First-principles data

With DFT (r2SCAN), we obtain for rhombohedral Y2InN (R-3m) a free-carrier plasma energy without interband screening of 4.14 eV, a minimum unscreened plasma energy over polarizations of 2.90 eV, a lowest bulk plasmon energy of 7.83 eV, a solar absorptance of an opaque sample of 51 %, a visible light transmission (VLT) through a 10 nm film of 37 % and a hyperbolic window width of 0.00 eV. Calculations on Mg6PdCu (I4/mmm) with DFT (r2SCAN) yield a free-carrier plasma energy without interband screening of 6.95 eV, a minimum unscreened plasma energy over polarizations of 6.47 eV, a lowest bulk plasmon energy of 11.54 eV, a −Re(ε)/Im(ε) at a wavelength of 633 nm of 1.2, a solar absorptance of an opaque sample of 20 % and a visible light transmission (VLT) through a 10 nm film of 21 %. Calculations on orthorhombic VW3Mo8 (Immm) with DFT (r2SCAN) yield a free-carrier plasma energy without interband screening of 7.52 eV, a minimum unscreened plasma energy over polarizations of 7.45 eV, a lowest bulk plasmon energy of 10.93 eV, a solar absorptance of an opaque sample of 35 %, a visible light transmission (VLT) through a 10 nm film of 16 % and a hyperbolic window width of 0.00 eV. Calculations on Mg2Au (Pnma) with DFT (r2SCAN) yield a free-carrier plasma energy without interband screening of 7.02 eV, a minimum unscreened plasma energy over polarizations of 6.55 eV, a lowest bulk plasmon energy of 8.56 eV, a −Re(ε)/Im(ε) at a wavelength of 633 nm of 1.6, a solar absorptance of an opaque sample of 18 % and a visible light transmission (VLT) through a 10 nm film of 28 %.